Simulation summary

Within Quantum ESPRESSO (PBE, equivalent core), the HO–Si(NH)–O–Si–Br surface dimer under +1.5% strain is found to have an O 1s CLS of 0.32 eV and a Si(2p) core-electron binding energy shift at the right atom of 1.50 eV.

the F–Si(O)(O)–S–Si–OH dimer under +0.5% strain was studied in VASP (PBE, half hole), where its O 1s CLS equals -0.07 eV and its Si(2p) core-electron binding energy shift at the right atom equals 1.40 eV.